DFT results

- CrAsTe (space group P213): r2SCAN meta-GGA average volume of chromium atoms by Bader partitioning 12.2 Å³, average volume of arsenic atoms by Bader partitioning 24.0 Å³, average volume of tellurium atoms by Bader partitioning 29.1 Å³
- HfS3SeZr (space group C2/m, monoclinic), isolated sheet, 1 layer: r2SCAN+rVV10 surface ionization energy 6.41 eV